Task: estimate the r2SCAN meta-GGA result for TiMnPt2Ga2 in P-3m1, no. 164.
Answer: total magnetic moment 2.71 μB/formula unit

Q: What does r²SCAN+rVV10 give for barium hafnium sulfide in P63/mmc, no. 194?
A: The magnetic moment is 0.00 μB/formula unit.

Q: What does r²SCAN+U+rVV10 give for K2CoCl6 in I4/mmm?
A: The magnetic moment is 0.00 μB per formula unit.

Task: estimate the r2SCAN meta-GGA result for Be3TaBO7 in R3m, no. 160.
Answer: net moment 0.00 μB/formula unit